r2SCAN with spin–orbit coupling gives CB electrons in CaBi4O9 in P2/c, No. 13 a Seebeck coefficient at 600 K and a carrier concentration of 1e+18 cm⁻³ of -636 μV K⁻¹, a Seebeck coefficient at 600 K and a carrier concentration of 1e+19 cm⁻³ of -438 μV K⁻¹, a Seebeck coefficient at 600 K and a carrier concentration of 1e+20 cm⁻³ of -248 μV K⁻¹ and a Seebeck coefficient at 600 K and a carrier concentration of 1e+21 cm⁻³ of -99 μV K⁻¹.
HSE06 with spin–orbit coupling gives CB electrons in lutetium pyrogermanate in C2/m, No. 12 a Seebeck coefficient at 600 K and a carrier concentration of 1e+18 cm⁻³ of -469 μV K⁻¹, a Seebeck coefficient at 600 K and a carrier concentration of 1e+19 cm⁻³ of -274 μV K⁻¹ and a Seebeck coefficient at 600 K and a carrier concentration of 1e+20 cm⁻³ of -107 μV K⁻¹.
HSE06 with spin–orbit coupling predicts that CB electrons in copper germanium selenide in Cc, No. 9 has a Seebeck coefficient at 600 K and a carrier concentration of 1e+18 cm⁻³ of -278 μV K⁻¹, a Seebeck coefficient at 600 K and a carrier concentration of 1e+19 cm⁻³ of -146 μV K⁻¹ and a Seebeck coefficient at 600 K and a carrier concentration of 1e+20 cm⁻³ of -116 μV K⁻¹.
r2SCAN with spin–orbit coupling predicts that electrons in Na2LiAlP2 in Cmce has a Seebeck coefficient at 600 K and a carrier concentration of 1e+18 cm⁻³ of -637 μV K⁻¹, a Seebeck coefficient at 600 K and a carrier concentration of 1e+19 cm⁻³ of -439 μV K⁻¹, a Seebeck coefficient at 600 K and a carrier concentration of 1e+20 cm⁻³ of -245 μV K⁻¹ and a Seebeck coefficient at 600 K and a carrier concentration of 1e+21 cm⁻³ of -82 μV K⁻¹.